DFT results

[r²SCAN] ZnCr5Se8 (#216), T/K = 600: heat-carrier mean free path (median) = 32 nm, median v_g of heat-carrying phonons = 2.4 km s⁻¹, median heat-carrier lifetime = 10 ps
[r2SCAN+rVV10] AuInTe2 (R-3m): modulus of elasticity in shear = 19 GPa, modulus of elasticity = 53 GPa
[r²SCAN] Rh6CuZn (#12): mean Bader charge on rhodium atoms = -0.12 e, mean Bader charge on copper atoms = 0.23 e, mean Bader charge on zinc atoms = 0.50 e
[r2SCAN with HSE06 band edges] β-magnesium molybdate, point defect O_i (remark: further charges may be stable): zero-phonon line (ZPL) for hole capture at q = -2 = 3.00 eV, relaxation energy for hole capture in charge state -2 = 1.39 eV, mean energy of the phonons coupled to hole capture by a centre of charge -2 = 32 meV, lower bound on the Huang–Rhys factor S for hole capture in charge state -2 = 43.5, classical barrier ΔE_b for non-radiative hole capture in the -2 charge state = 0.47 eV, emission peak energy for radiative hole capture in charge state -2 = 1.61 eV